- CaMgTe2 (No. 166): hybrid DFT (HSE06) unit cell volume (hexagonal axes) 349.6 Å³, number of atoms in the cell 12
- SrNb2V2O11 (No. 166): DFT (r2SCAN) unit-cell volume (hexagonal axes, Z = 3) 719.5 Å³
- Ba2YK5S6 (C2/m): DFT (r2SCAN) unit cell volume (28 atoms) 966.5 Å³, volume per atom 34.52 Å³
- Mg6Ti2NbPb3 (No. 12): SevenNet-0 (machine-learned potential) unit cell volume (Z = 2) 513.1 Å³